According to r2SCAN+U, Nb<sub>3</sub>MoO<sub>8</sub> (Cm) has a volume of the unit cell of 333.1 Å³ and a number of atoms in the cell of 24.
At the PET-OMat-S (machine-learned potential) level, Au<sub>5</sub>Cu<sub>4</sub>Ge<sub>2</sub>Sb (P3m1) shows a conventional cell volume of 205.6 Å³ and a number of formula units Z of 1.
According to HSE06+D3, LiGe<sub>3</sub>AsTe<sub>5</sub> (R3m) has a cell volume (hexagonal axes, Z = 3) of 738.3 Å³ and a volume per atom of 24.61 Å³.
At the r2SCAN level, HoNiSe (P63/mmc) shows a cell volume V of 106.4 Å³ and a number of formula units Z of 2.
At the PET-MAD-S 1.6 (machine-learned potential) level, Pd<sub>2</sub>GeSi (Pmc2<sub>1</sub>) shows a conventional cell volume of 124.0 Å³ and a number of formula units Z of 2.
At the PBE level, Li<sub>6</sub>S<sub>2</sub>ClI (P4/mmm) shows a volume of the unit cell of 202.7 Å³, a number of formula units Z of 1 and a volume per atom of 20.27 Å³.
According to r2SCAN+rVV10, Ta3NbCo4Ge4 (P-43m) has a cell volume V of 180.4 Å³ and a number of formula units Z of 1.
According to r2SCAN+rVV10, LiLu<sub>2</sub>Al<sub>3</sub>C<sub>4</sub> (Pm) has a volume of the unit cell of 120.0 Å³ and a number of atoms in the cell of 10.
According to AM05, Al3Ru2 (P-3m1) has a unit cell volume of 77.02 Å³ and a number of formula units Z of 1.
According to r2SCAN, CaF2-type CoSi<sub>2</sub> has a conventional cell volume of 150.1 Å³ and a number of formula units Z of 4.
At the PET-OMAD-S (machine-learned potential) level, Ruddlesden-Popper Sr2HfO4 (I4/mmm) shows a unit cell volume (14 atoms) of 209.3 Å³.
According to r2SCAN, Ta<sub>2</sub>CSb<sub>2</sub> (P-3m1) has a volume of the unit cell of 98.35 Å³ and a number of atoms in the cell of 5.